Crystal	Symmetry	Theory	Result
Al2MnSc6	No. 189	r²SCAN	plasma frequency 2.43 eV; rms Fermi velocity 2.30 ×10⁵ m/s; resistivity times mean free path 23.5 ×10⁻¹⁶ Ω m²; lowest plasma frequency 1.32 eV; highest plasma frequency 3.77 eV; resistivity times mean free path along best axis 11.3 ×10⁻¹⁶ Ω m²
CaPt2SnSi	P4/nmm	r²SCAN	plasma frequency 4.99 eV; rms Fermi velocity 6.84 ×10⁵ m/s; resistivity times mean free path 13.9 ×10⁻¹⁶ Ω m²; lowest plasma frequency 3.10 eV; highest plasma frequency 5.70 eV; resistivity times mean free path along best axis 10.5 ×10⁻¹⁶ Ω m²
MnCo4In	F-43m	r²SCAN	plasma frequency 5.90 eV; rms Fermi velocity 4.42 ×10⁵ m/s; resistivity times mean free path 8.13 ×10⁻¹⁶ Ω m²; spin polarisation of current 54 %
Ge3Rh4ScY2	No. 115	r²SCAN	plasma frequency 3.39 eV; rms Fermi velocity 4.06 ×10⁵ m/s; resistivity times mean free path 18.4 ×10⁻¹⁶ Ω m²; lowest plasma frequency 2.98 eV; highest plasma frequency 3.57 eV; resistivity times mean free path along best axis 16.0 ×10⁻¹⁶ Ω m²
Au3Bi6Pt	No. 14	r²SCAN+rVV10	plasma frequency 3.79 eV; rms Fermi velocity 5.97 ×10⁵ m/s; resistivity times mean free path 21.6 ×10⁻¹⁶ Ω m²; lowest plasma frequency 3.68 eV; highest plasma frequency 3.87 eV; resistivity times mean free path along best axis 20.8 ×10⁻¹⁶ Ω m²
Ba3Ir4Sn16	I4/mmm	r²SCAN	plasma frequency 2.66 eV; rms Fermi velocity 3.81 ×10⁵ m/s; resistivity times mean free path 29.0 ×10⁻¹⁶ Ω m²; lowest plasma frequency 2.58 eV; highest plasma frequency 2.80 eV; resistivity times mean free path along best axis 25.3 ×10⁻¹⁶ Ω m²
AuCu3-type Sn3Yb	-	r²SCAN	plasma frequency 4.80 eV; rms Fermi velocity 8.33 ×10⁵ m/s; resistivity times mean free path 19.1 ×10⁻¹⁶ Ω m²
Ge3N2Th4	No. 12	r²SCAN	plasma frequency 1.18 eV; rms Fermi velocity 3.34 ×10⁵ m/s; resistivity times mean free path 129 ×10⁻¹⁶ Ω m²; lowest plasma frequency 0.58 eV; highest plasma frequency 1.51 eV; resistivity times mean free path along best axis 84.2 ×10⁻¹⁶ Ω m²